Calculated properties

Crystal  Symmetry  Functional  Result
Sc4CdPb  P-6m2  CHGNet 0.3.0 (machine-learned potential)  unit cell volume (Z = 1) 140.3 Å³; volume per atom 23.38 Å³
cubic AuCuIn  F4̄3m, #216  DFT-PBEsol  conventional cell volume (Z = 4) 235.8 Å³
monoclinic CuHgF₅  C2/m, #12  SevenNet-0 (machine-learned potential)  unit cell volume 203.3 Å³; number of atoms in the cell 14
cubic Mn₂Al₃  P4₁32, #213  DFT-r2SCAN  unit cell volume 279.4 Å³; number of formula units Z 4; volume per atom 13.97 Å³
monoclinic CsAsS  C2/m, #12  HSE06+D3  volume of the unit cell 400.4 Å³; number of atoms in the cell 12; volume per atom 33.37 Å³
Mg2SnGeO6  R3  rigid-ion Morse (force field)  volume of the conventional unit cell (hexagonal axes) 319.8 Å³; number of atoms in the cell 30; volume per atom 10.66 Å³
tetragonal SrHgBr₄  I4₁/a, #88  DFT-r2SCAN  volume of the unit cell (24 atoms) 783.6 Å³
monoclinic SnPtS₄  P2/m, #10  MACE-MPA-0+D3(BJ) (machine-learned potential)  unit cell volume 122.8 Å³; number of atoms in the cell 6